Computed values

Formula  Space group  Method  Remark  Result  observed
orthorhombic LiCuFeO4  Imma, orthorhombic  r2SCAN+U  -  energy above the convex hull 68 meV/atom; crystallographic density Dx 4.37 g/cm^3  -
ScHO  F-43m  r2SCAN meta-GGA  -  energy above the convex hull 25 meV/atom; energy of cohesion 5.45 eV per atom; crystallographic density Dx 3.51 g/cm^3  -
cubic CdPd(CN)6  Fm-3m, cubic  r2SCAN meta-GGA  -  energy above the convex hull 529 meV/atom; energy of cohesion 5.23 eV per atom; crystallographic density Dx 1.89 g/cm^3  density = 1.92 g/cm³ (cubic Prussian blue analog)
rhombohedral NaAg2CeBr6  R3, rhombohedral  r2SCAN+U  -  energy above the convex hull 22 meV/atom; crystallographic density Dx 4.68 g/cm^3  -
rhombohedral RbNaLiSb  R3m, rhombohedral  r2SCAN+rVV10  -  energy above the convex hull 59 meV/atom; energy of cohesion 2.16 eV per atom; crystallographic density Dx 2.81 g/cm^3; formation energy with SOC -0.565 eV per atom  -
triclinic C22H30N4O2  P-1, triclinic  r2SCAN+rVV10  -  energy above the convex hull 157 meV/atom; energy of cohesion 4.70 eV per atom; crystallographic density Dx 1.33 g/cm^3  -
orthorhombic RaYbAgSe3  Cmcm, orthorhombic  r2SCAN+rVV10  One compound that might be among its lowest competing phases, RaYb2Se4 (structure by analogy, space group Pnma, with 28 atoms in its primitive cell), went uncalculated, so the energy above the hull may be too low  energy above the convex hull 0.0 meV/atom  -
double perovskite Ca2InNbO6  -  r2SCAN meta-GGA  -  energy above the convex hull 0.0 meV/atom; energy of cohesion 5.91 eV per atom; crystallographic density Dx 5.11 g/cm^3  -
rhombohedral K6HgBr8  R-3, rhombohedral  r2SCAN+rVV10  -  energy above the convex hull 40 meV/atom; energy of cohesion 2.87 eV per atom; crystallographic density Dx 3.57 g/cm^3; formation energy with SOC -1.659 eV per atom  -
NaReCl6  C2/m  r2SCAN+rVV10  -  energy above the convex hull 34 meV/atom; energy of cohesion 3.29 eV per atom; crystallographic density Dx 3.52 g/cm^3; formation energy with SOC -1.160 eV per atom  -
ScTaRh2Sb2  Pmn21  r2SCAN meta-GGA  -  energy above the convex hull 0.0 meV/atom; energy of cohesion 5.57 eV per atom; crystallographic density Dx 9.34 g/cm^3; formation energy with SOC -0.904 eV per atom  -
orthorhombic Ag2ZnF4  Pbam, orthorhombic  r2SCAN meta-GGA  -  energy above the convex hull 0.0 meV/atom; energy of cohesion 3.31 eV per atom; crystallographic density Dx 6.46 g/cm^3  -
whewellite (CaC2O4·H2O)  -  r2SCAN+rVV10  -  energy above the convex hull 36 meV/atom; energy of cohesion 5.39 eV per atom; crystallographic density Dx 2.28 g/cm^3  density = 2.22 g/cm³ (whewellite, X-ray density)
orthorhombic Sr2CaMoO6  Pmmn, orthorhombic  r2SCAN meta-GGA  -  energy above the convex hull 63 meV/atom; energy of cohesion 5.70 eV per atom; crystallographic density Dx 4.76 g/cm^3  -
orthorhombic K2MgBeAs2  Ibam, orthorhombic  r2SCAN meta-GGA  -  energy above the convex hull 75 meV/atom; energy of cohesion 2.79 eV per atom; crystallographic density Dx 3.02 g/cm^3  -
orthorhombic Ce2ThO6  Immm, orthorhombic  r2SCAN meta-GGA  -  energy above the convex hull 7 meV/atom; energy of cohesion 7.31 eV per atom; crystallographic density Dx 8.12 g/cm^3; formation energy with SOC -3.873 eV per atom  -